First-principles data

Formula & Symmetry & Case & experimental value & Method & Result \\
\hline
SiTe & R3m & - & - & r2SCAN+D4 & ρ_calc 4.98 g/cm3; Fermi-level density of states 0.01 per eV per atom \\
ordered Sn0.25Si0.75 & #115 & +0.75% biaxial strain parallel to (001) & - & hybrid DFT (HSE06) & theoretical minimum vertical band gap 1.059 eV \\
ZnC8 & #164 & - & - & r2SCAN+rVV10 & ρ_calc 3.04 g/cm3; cohesive energy Ec 7.00 eV/atom; Fermi-level density of states 0.059 per eV per atom \\
rock-salt MgSe & #225 & +3% strain applied along the [110] axis & unstrained MgSe (zincblende, F-43m): band gap 4.0 eV & GW (G0W0@PBEsol) & theoretical VBM–CBM gap 2.54 eV \\